Calculated properties

Q: What does DFT (r2SCAN) give for the sodium lithium aluminum oxide NaLiAl2O4 (space group R-3m) (1/1 superlattice)?
A: The enthalpy of formation is -2.94 eV/atom.

Q: What does DFT-PBEsol give for TaRu4Al3 (space group Cmmm)?
A: The enthalpy of formation is -0.69 eV/atom.

Q: What does DFT (r2SCAN) give for the Sr-Mg-Zn compound SrMgZn17 (space group R3m)?
A: The enthalpy of formation is -0.10 eV/atom.

Task: estimate the DFT-PBEsol result for Cd2Zn4Se3Te3 (space group P3m1).
Answer: enthalpy of formation -0.47 eV/atom

Q: What does DFT (r2SCAN) give for the In-Ga-Al compound InGa4Al (space group C2/m)?
A: The enthalpy of formation is 0.08 eV/atom.

Task: estimate the DFT (r2SCAN) result for the strontium copper gold arsenide Sr4CuAuAs2 (space group I4mm).
Answer: enthalpy of formation -0.84 eV/atom

Task: estimate the DFT (r2SCAN) result for Ca3Ag4Sn4 (space group Immm).
Answer: enthalpy of formation -0.43 eV/atom

Task: estimate the r2SCAN+rVV10 result for C5H9N3O (space group P2_1/c).
Answer: enthalpy of formation -0.18 eV/atom

Q: What does DFT (LDA) give for S3ScSe3Y5 (space group Cm) (remark: doubtful: it includes the strain energy of another functional's geometry)?
A: The enthalpy of formation is -2.09 eV/atom.

Task: estimate the PET-OMAD-S (machine-learned potential) result for MgPb3SeTe3 (space group Amm2).
Answer: enthalpy of formation -0.51 eV/atom

Task: estimate the hybrid DFT (HSE06) result for the indium tantalum oxide In3TaO7 (space group C222_1).
Answer: enthalpy of formation -1.95 eV/atom

Q: What does r2SCAN+rVV10 give for the barium gold iodide Ba2AuI (space group R3m)?
A: The enthalpy of formation is -1.20 eV/atom.